DFT (r2SCAN) gives La3Ir2Ga4 [C2/m] a hull distance of 75 meV per atom, a cohesive energy of 4.92 eV atom⁻¹, a DOS at EF of 0.68 per eV per atom, an unenhanced Sommerfeld coefficient γ of 14.49 mJ/(mol K²), a crystal density of 8.88 g/cm^3 and a SOC-corrected formation energy of -0.762 eV atom⁻¹. DFT (r2SCAN) predicts that SnB5O7F3 [Cmc2_1] has a phonon entropy Sph(50 K) of 27 J/(mol K), a phonon entropy Sph(100 K) of 74 J/(mol K), a phonon entropy Sph(200 K) of 162 J/(mol K), a phonon entropy Sph(298 K) of 238 J/(mol K), a phonon entropy Sph(600 K) of 430 J/(mol K) and a phonon entropy Sph(1000 K) of 608 J/(mol K). r2SCAN+rVV10 gives RuI2Cl2 [Cmmm] a hull distance of 17 meV per atom, a cohesive energy of 2.91 eV atom⁻¹, a DOS at EF of 0.42 per eV per atom, an unenhanced Sommerfeld coefficient γ of 5.00 mJ/(mol K²), a crystal density of 5.03 g/cm^3 and a SOC-corrected formation energy of -0.462 eV atom⁻¹. DFT (r2SCAN) gives ZrCuInGa [Pmmm] a hull distance of 61 meV per atom, a cohesive energy of 4.07 eV atom⁻¹, a DOS at EF of 0.30 per eV per atom, an unenhanced Sommerfeld coefficient γ of 2.84 mJ/(mol K²) and a crystal density of 7.97 g/cm^3. PBEsol+DMFT predicts that Cr2Al [P-3m1] has a linear specific heat coefficient γ of 6.306 mJ/(mol K²). PET-OMAD-S (machine-learned potential) gives ScSbO4 [Cmmm] a frequency of the lowest Γ-point optical mode (negative values denote imaginary frequencies) of 69.99 cm⁻¹, a directionally averaged linear coefficient of thermal expansion (CTE) at 300 K of 5.288 ×10⁻⁶ K⁻¹, a mode-averaged Grüneisen parameter at T = 300 K of 1.036, a constant-pressure heat capacity at 300 K of 113.28 J/(mol K) and a S(298.15 K) of 106.32 J/(mol K). DFT (r2SCAN) gives YbCuAs2 [P4/nmm] a hull distance of 0.0 meV per atom, a cohesive energy of 3.70 eV atom⁻¹, a DOS at EF of 0.79 per eV per atom, an unenhanced Sommerfeld coefficient γ of 7.44 mJ/(mol K²), a crystal density of 8.68 g/cm^3 and a SOC-corrected formation energy of -0.807 eV atom⁻¹. DFT (r2SCAN) predicts that BaLaAg2 [P4/mmm] has a hull distance of 23 meV per atom, a cohesive energy of 3.17 eV atom⁻¹, a DOS at EF of 1.06 per eV per atom, an unenhanced Sommerfeld coefficient γ of 9.96 mJ/(mol K²) and a crystal density of 6.62 g/cm^3.